Computed values

Crystal & Symmetry & Functional & Result \\
\hline
Ga2In4Sr3 & C2/m & r²SCAN & imaginary part of the interband dielectric function at 0.5 eV 41; imaginary part of the interband dielectric function at 0.75 eV 33; imaginary part of the interband dielectric function at 1 eV 21; imaginary part of the interband dielectric function at 1.25 eV 25; imaginary part of the interband dielectric function at 1.5 eV 25; imaginary part of the interband dielectric function at 2 eV 27 \\
Pt2CrV & P4/mmm & r²SCAN & imaginary part of the interband dielectric function at 3 eV 29; imaginary part of the interband dielectric function at 5 eV 7.5 \\
SrNi3P3 & Pm-3n & r²SCAN & imaginary part of the interband dielectric function at 0.5 eV 61; imaginary part of the interband dielectric function at 0.75 eV 48; imaginary part of the interband dielectric function at 1 eV 42; imaginary part of the interband dielectric function at 1.25 eV 31; imaginary part of the interband dielectric function at 1.5 eV 35; imaginary part of the interband dielectric function at 2 eV 10 \\
RhNbTe5 & Cmcm & r2SCAN+rVV10 & imaginary part of the interband dielectric function at 0.5 eV 40; imaginary part of the interband dielectric function at 0.75 eV 18; imaginary part of the interband dielectric function at 1 eV 19; imaginary part of the interband dielectric function at 1.25 eV 19; imaginary part of the interband dielectric function at 1.5 eV 17; imaginary part of the interband dielectric function at 2 eV 13 \\
CuNbZr2 & P4/mmm & r²SCAN & imaginary part of the interband dielectric function at 0.5 eV 85; imaginary part of the interband dielectric function at 0.75 eV 55; imaginary part of the interband dielectric function at 1 eV 46; imaginary part of the interband dielectric function at 1.25 eV 37; imaginary part of the interband dielectric function at 1.5 eV 23; imaginary part of the interband dielectric function at 2 eV 18 \\
PuAs & Pm-3m & r²SCAN & imaginary part of the interband dielectric function at 3 eV 8.3; imaginary part of the interband dielectric function at 5 eV 12 \\
Fe2TaHf & P4/mmm & r²SCAN & imaginary part of the interband dielectric function at 3 eV 21; imaginary part of the interband dielectric function at 5 eV 12 \\
Al2Ga2Sr & I4/mmm & r²SCAN & imaginary part of the interband dielectric function at 0.5 eV 25; imaginary part of the interband dielectric function at 0.75 eV 19; imaginary part of the interband dielectric function at 1 eV 20; imaginary part of the interband dielectric function at 1.25 eV 22; imaginary part of the interband dielectric function at 1.5 eV 19; imaginary part of the interband dielectric function at 2 eV 29 \\
Al3Pt4La2 & Cmce & r²SCAN & imaginary part of the interband dielectric function at 0.5 eV 78; imaginary part of the interband dielectric function at 0.75 eV 63; imaginary part of the interband dielectric function at 1 eV 44; imaginary part of the interband dielectric function at 1.25 eV 33; imaginary part of the interband dielectric function at 1.5 eV 21; imaginary part of the interband dielectric function at 2 eV 17 \\
SnFe4Ta & F-43m & r²SCAN & imaginary part of the interband dielectric function at 3 eV 18; imaginary part of the interband dielectric function at 5 eV 8.7 \\
La3Sb2Se & Immm & r2SCAN+rVV10 & imaginary part of the interband dielectric function at 3 eV 9.7; imaginary part of the interband dielectric function at 5 eV 7.4 \\
YMgPd5Si2 & P4/mmm & r²SCAN & imaginary part of the interband dielectric function at 0.5 eV 29; imaginary part of the interband dielectric function at 0.75 eV 25; imaginary part of the interband dielectric function at 1 eV 33; imaginary part of the interband dielectric function at 1.25 eV 26; imaginary part of the interband dielectric function at 1.5 eV 34; imaginary part of the interband dielectric function at 2 eV 25 \\